Calculations on Ni$_{6}$Si$_{5}$ (space group P2$_{1}$/m) with DFT-r2SCAN yield an electrons per atom (filled shells, Ni 3d) of 8.9, a band centre from the Fermi level (filled shells, Ni 3d) of -2.74 eV, an electrons per atom (filled shells, Si 3p) of 2.9 and a band centre from the Fermi level (filled shells, Si 3p) of -4.55 eV.